Simulation summary

[r²SCAN] intermetallic ScHfBi [I4/mmm]: ⟨q_Bader⟩(Sc) = 1.39 e, ⟨q_Bader⟩(Hf) = 0.41 e, ⟨q_Bader⟩(Bi) = -1.80 e
[r2SCAN+rVV10] intermetallic Ba6Pt2Cu [C2/m]: formation enthalpy = -0.42 eV atom⁻¹
[r²SCAN] Ce2W2N5H [Amm2]: total DOS at the Fermi energy calculated with SOC = 0.62 per eV per atom
[r²SCAN] intermetallic VCo2Pt6 [Fmmm]: formation enthalpy = -0.34 eV atom⁻¹
[r²SCAN] Ti5Ge2Sb2 [Cmce]: bare Drude plasma energy = 1.86 eV, minimum unscreened plasma energy over polarizations = 1.59 eV, lowest bulk plasmon energy = 18.49 eV, solar absorptance α_s (opaque) = 49 %, T_lum (film thickness 10 nm) = 31 %, width of the hyperbolic region = 0.00 eV
[r²SCAN] Ba2Cu2O3 (barium copper oxide) [C2/m], (001) slab, O termination above Ba (remark: The ionisation energy lies outside the usual range, so it may be wrong): empty surface state depth below E_C = 1.64 eV, direction-averaged surface stress (tensile positive) = -0.6 N/m
[r2SCAN+rVV10] TiVSe2I2 [Imm2]: convex hull distance ΔE_hull = 16 meV atom⁻¹, cohesive energy per atom = 4.09 eV atom⁻¹, mass density = 5.35 g/cm³, formation energy per atom including spin-orbit coupling = -1.054 eV atom⁻¹
[r2SCAN+rVV10] BaCaRh2Ge2 [P4mm]: atomic volume = 23.9 Å3/atom